[GGA-PBEsol] SnSiGe2 (P-4m2): cell volume per atom = 24.6 Å³ per atom
[r²SCAN with spin–orbit coupling] Y2FeAgC (P4/mmm): Fe orbital magnetic moment (spin quantization axis along c) = 0.051 μ_B, Ag orbital moment for magnetization along the a axis = -0.001 μ_B
[r²SCAN with spin–orbit coupling] Bi₃InO₇ (No. 20) (remark: The undoped crystal's own electrons and holes change the coefficient by 10 μV/K or more up to 10¹⁹ per cm³ at 300 K, up to 10²⁰ at 600 K and up to 10²¹ at 900 K, and the second set's often at heavier doping and lower temperature too. Those values, of which some even have their sign reversed, hang on the gap, and on giving electrons and holes the same relaxation time. r2SCAN usually makes a gap too narrow. HSE06 gives these bands a gap of 0.39 eV): intrinsic electrical conductivity in the a direction divided by the relaxation time at 300 K = 0.17 ×10¹⁸ per Ω m s, intrinsic electrical conductivity in the a direction divided by the relaxation time at 600 K = 3.7 ×10¹⁸ per Ω m s, intrinsic electrical conductivity in the a direction divided by the relaxation time at 900 K = 10 ×10¹⁸ per Ω m s, intrinsic σ/τ along b at 300 K = 0.033 ×10¹⁸ per Ω m s, intrinsic σ/τ along b at 600 K = 0.61 ×10¹⁸ per Ω m s, intrinsic σ/τ along b at 900 K = 1.6 ×10¹⁸ per Ω m s
[AMSET without the carriers' screening of phonons (r²SCAN's bands fitted to HSE06's, with spin-orbit coupling)] NaTl₆In₇S₁₄ (No. 148), temperature: 600, bands: hse06, carriers: electrons, doping: 19: Seebeck coefficient calculated with AMSET at 600 K and an electron concentration of 10¹⁹ cm⁻³ = -321 μV K⁻¹, maximum n-type power factor at 600 K (AMSET) = 8.6 μW/(cm K²), (S²σ)_max along the best-performing axis (n-type, T = 600 K, AMSET) = 10.2 μW/(cm K²), thermoelectric power factor (PF) anisotropy ratio, best/worst axis, with electron doping optimised for the best axis (AMSET, T = 600 K) = 1.3, ZT at optimal n-type doping (T = 600 K, assumed κ_L) = 0.39
[r²SCAN] Ag5In2O6 (P-31m): reflectance dip wavelength = 400 nm, reflectivity at the dip = 17 %
[r²SCAN] Mg₂Pd₃Au₄ (No. 12): palladium 4d density of states at the Fermi energy per eV per palladium atom = 0.26, gold 5d density of states at the Fermi energy per eV per gold atom = 0.082
[r²SCAN shifted to the HSE06 gap] Tl₃SrZn₂F₉ (No. 164): photon energy at which the direct absorption coefficient reaches 1 μm⁻¹ = 5.26 eV, calculated energy difference ΔE (absorption onset minus band gap) = 0.08 eV, photon energy at which the direct absorption coefficient reaches 10 μm⁻¹ = 5.58 eV, absorption coefficient at 589 nm from direct transitions = 0.00 per μm, theoretical maximum power conversion efficiency of a 0.5 μm thick solar cell from direct absorption = 0.0 %
[r²SCAN] CsAsP2O8 (R-3): electron eff. mass (ab plane) = 1.4 m₀, electron m* (∥ c) = 2.2 m₀